Simulation summary

Formula & Symmetry & System & Method & Unrelaxed defect formation energy [eV] \\
\hline
SiAs$_{4}$Se$_{8}$ & #216 & neutral arsenic vacancy (V$_\text{As}$), μ_As at the As-rich limit & r2SCAN+rVV10 & 2.61 \\